Cd$_{5}$Hg$_{3}$Te$_{8}$ (space group Pm) | Stillinger-Weber (force field) | unit cell volume: 542.0 Å³ | number of atoms in the cell: 16
CoCrTe$_{4}$ (space group P2$_{1}$/c) | PBEsol (remark: doubtful) | unit cell volume: 252.8 Å³ | number of atoms in the cell: 12
W$_{2}$Mo$_{2}$Ge$_{3}$Si$_{5}$ (space group P4mm) | r2SCAN+rVV10 | unit cell volume (12 atoms): 167.0 Å³
Zr$_{2}$PdSi$_{2}$ (space group Immm) | r2SCAN | unit cell volume (Z = 2): 169.9 Å³
Ge2Te3 (space group R-3m) | rev-vdW-DF2 | unit cell volume (hexagonal axes, 15 atoms): 408.8 Å³
TaW2MoS8 (space group P-6m2) | GFN1-xTB (tight binding) | unit cell volume: 205.6 Å³ | number of atoms in the cell: 12
Li3Mn3Sn2 (space group Cmmm) | r2SCAN | unit cell volume (32 atoms): 546.6 Å³
Sr2AlVO6 (space group P4/mmm) | PET-OMat-S (machine-learned potential) | unit cell volume: 114.3 Å³ | number of atoms in the cell: 10 | volume per atom: 11.43 Å³
AgI (space group P63mc) | r2SCAN+rVV10 | unit cell volume: 254.3 Å³ | number of formula units Z: 4 | volume per atom: 31.79 Å³
ZrNbCO (space group P4/mmm) | SCAN+rVV10 | unit cell volume: 46.42 Å³ | number of formula units Z: 1 | volume per atom: 11.61 Å³
Sr2BN2(N3) (space group P2/m) | r2SCAN | unit cell volume (8 atoms): 132.2 Å³
Ba$_{2}$FeO$_{4}$ (space group Cmce) | r2SCAN+U | unit cell volume: 424.2 Å³ | number of atoms in the cell: 28
NiBSb$_{2}$ (space group P2/m) | r2SCAN+rVV10 | unit cell volume (48 atoms): 871.2 Å³ | volume per atom: 18.15 Å³
LaYNi$_{2}$ (space group Pm) | MACE-MPA-0 (machine-learned potential) | unit cell volume: 86.15 Å³ | number of atoms in the cell: 4
spinel MgIn$_{2}$Se$_{4}$ | MACE-MPA-0+D3(BJ) (machine-learned potential) | unit cell volume: 1434 Å³ | number of atoms in the cell: 56 | volume per atom: 25.61 Å³
TiAu$_{2}$ (space group I4/mmm) | r2SCAN0 | unit cell volume: 102.2 Å³ | number of formula units Z: 2
TiV$_{2}$O$_{4}$ (space group P-1) | r2SCAN+U | unit cell volume (Z = 1): 74.69 Å³
Ag3Cu (space group I4/mmm) | r2SCAN+SOC | unit cell volume: 127.0 Å³ | number of formula units Z: 2
TlAuCl$_{4}$ (space group P4/mcc) | r2SCAN+rVV10 | unit cell volume: 336.8 Å³ | number of formula units Z: 2
In$_{6}$MoO$_{12}$ (space group R-3) | r2SCAN | unit cell volume (hexagonal axes): 700.8 Å³ | number of formula units Z: 3 | volume per atom: 12.29 Å³
La2PdCoSi4 (space group Amm2) | PBEsol | unit cell volume: 293.7 Å³ | number of formula units Z: 2 | volume per atom: 18.35 Å³
NaZnGe (space group P4/nmm) | r2SCAN | unit cell volume (Z = 2): 120.8 Å³
Sc2Br4ICl (space group Cm) | LDA | unit cell volume: 460.8 Å³ | number of formula units Z: 2
ZnCN$_{2}$ (space group P3$_{1}$21) | r2SCAN | unit cell volume (Z = 3): 158.2 Å³